Simulation summary

According to r2SCAN, a Pt_i center in InGaZnO4 glass (mean over sites) (remark: the same calculation in HSE06 failed its lab check; a learned potential made the glass; only 2 of 6 sites gave a value) has a (0/-1) acceptor level above the valence band of 2.31 eV.
According to r2SCAN, BaCaPd2Al4 in Amm2 (remark: doubtful: two programs disagree under PBEsol) has a cell parameter along the c axis of 11.37 Å.
At the PET-MAD-S 1.6 (machine-learned potential) level, Nb5Al3 in Cmmm (on the lattice of Nb5In3) shows a lowest zone-center optical phonon frequency (negative if imaginary) of 119.3 1/cm.
At the r²SCAN with HSE06 band edges level, a Cd_i center in TlCd(NO2)3 in R3 (in equilibrium with the phases into which the crystal would decompose) (remark: further charges may be stable) shows an E_form at the VBM (q = +1) of 1.49 eV and an E_form at the VBM (q = 0) of 4.26 eV.
At the r2SCAN level, Ba3Au2Sn4 in C2/m shows a small-sphere absorption in water over the 400–700 nm range of 15 μm²/μm³ and a small-sphere absorption in water over the 700–1350 nm range of 5.9 μm²/μm³.
According to PBEsol+D3(BJ), the (010) surface of KLi2As in Pmmn (9.9 Å film) (remark: doubtful: it includes the strain energy of another functional's geometry) has a γ_surf of 0.66 J m⁻².
According to PET-OMat-S (machine-learned potential), Ru5Ni in P-6m2 has a C44 of 126.0 GPa, a Voigt-Reuss-Hill Poisson ratio ν_VRH of 0.270, a vL (polycrystal) of 6.356 km/s, a transverse sound velocity vt of the polycrystalline aggregate of 3.567 km/s and an elastic Debye temperature θD of 497.9 K.
At the r²SCAN disordered spins level, ZrMnGe in Pnma (transition: Néel) shows a mean-field Néel temperature T_N from disordered spin configurations of 1062 K.